Computed values

Crystal; Symmetry; Method; Remark; Result
H; P6_3/mmc, No. 194; PET-MAD-S 1.6+D3(BJ) (machine-learned potential); doubtful: it relaxed to a cell whose proportions differ from the given one's by over 8%; "unit cell volume (4 atoms) 52.80 Å³; volume per atom 13.20 Å³"
HfTa2Nb2C5; Imm2, No. 44; PET-MAD-S 1.6 (machine-learned potential); -; unit cell volume (Z = 2) 227.8 Å³
Pt; R-3m, No. 166; CHGNet 0.3.0 (machine-learned potential); -; unit cell volume (hexagonal axes, 9 atoms) 141.5 Å³
GeSiO4; P2_1, No. 4; PBE; -; "unit cell volume 185.6 Å³; number of formula units Z 2; volume per atom 15.47 Å³"
TiGe2O6; Cmmm; r2SCAN; -; unit cell volume (36 atoms) 349.2 Å³
Ag2CuSbSe4; Fmm2, No. 42; PBEsol; -; "unit cell volume 799.7 Å³; number of formula units Z 4"
Ti4TaV; C2/m, No. 12; r2SCAN; -; "unit cell volume 205.6 Å³; number of formula units Z 2"
Rh3NiAl4; P4/mmm, No. 123; PBEsol; -; "unit cell volume 102.4 Å³; number of formula units Z 1"
gamma-CuBr; F-43m, No. 216; GFN1-xTB (tight binding); -; unit cell volume (8 atoms) 196.0 Å³
RbLaO2; R-3m, No. 166; r2SCAN; -; "unit cell volume (hexagonal axes) 237.2 Å³; number of atoms in the cell 12"
CoNiSi4; R-3m, No. 166; PET-OMat-S (machine-learned potential); -; "unit cell volume (hexagonal axes) 233.2 Å³; number of atoms in the cell 18"
CaMgMo2O8; P-3m1, No. 164; r2SCAN; -; "unit cell volume 178.3 Å³; number of formula units Z 1; volume per atom 14.86 Å³"
MgCdSSe; Pmm2, No. 25; PET-OMAD-S (machine-learned potential); -; "unit cell volume 101.2 Å³; number of formula units Z 1"
CuMoO4; P2_1/c, No. 14; r²SCAN+U; -; unit cell volume (Z = 8) 771.8 Å³
RuCl2F; Immm, No. 71; r²SCAN+rVV10; -; unit cell volume (Z = 2) 151.4 Å³
sigma-phase Ta11Al4; -; r2SCAN; -; unit cell volume (30 atoms) 519.3 Å³
Co5GaAl4; P4/mmm, No. 123; PBEsol; -; "unit cell volume (10 atoms) 112.8 Å³; volume per atom 11.28 Å³"
SrBiSbO6; P312, No. 149; MACE-MPA-0 (machine-learned potential); -; "unit cell volume 143.1 Å³; number of formula units Z 1"
NaMn3(HPO4)2(PO4); C2/c; r²SCAN+U; -; "unit cell volume 914.8 Å³; number of formula units Z 4; volume per atom 10.89 Å³"
NaAu3Ga4S8; C2, No. 5; r²SCANh; -; unit cell volume (Z = 4) 1513 Å³
LiIr; P-6m2, No. 187; r2SCAN; -; "unit cell volume 26.54 Å³; number of atoms in the cell 2; volume per atom 13.27 Å³"
Sr5Nb4O15; P-3c1; HSEsol; -; unit cell volume (Z = 2) 619.7 Å³
VOs6B3; Cm, No. 8; PBE; -; "unit cell volume (Z = 4) 469.2 Å³; volume per atom 11.73 Å³"
RbAsF6; R-3; SevenNet-l3i5 (machine-learned potential); -; unit cell volume (hexagonal axes, Z = 3) 437.3 Å³